Calculated properties

With MS1, we obtain for tetragonal BaCuLaSe4 (No. 107) an enthalpy of formation of -1.41 eV/atom. Calculations on interstitial Ca in CaTi2O5 (Pbam) with r2SCAN with HSE06 band edges (remark: further charges may be stable) yield a zero-phonon line for hole capture in charge state +1 of 3.59 eV, a relaxation energy for hole capture in charge state +1 of 0.63 eV, a ⟨ħω⟩ (h⁺ capture, initial q = +1) of 81 meV, a lower limit on the Huang–Rhys factor for hole capture by a center of charge +1 of 7.8, a classical activation energy for non-radiative capture of a hole by the defect with charge +1 of 3.45 eV and a PL band maximum ħω_max for radiative capture of a VBM hole in charge state +1 of 2.95 eV.